When NiCu3 (R-3m) is calculated with r2SCAN, the nearest neighbours (Ni–Cu) is 2.49 Å and the nearest neighbours (Cu–Cu) is 2.50 Å. When AuBi2 (Pa-3) is calculated with r2SCAN+rVV10, the interband ε2 (0.5 eV) is 78, the interband ε2 (0.75 eV) is 51, the interband ε2 (1 eV) is 52, the interband ε2 (1.25 eV) is 48, the interband ε2 (1.5 eV) is 46 and the interband ε2 (2 eV) is 26.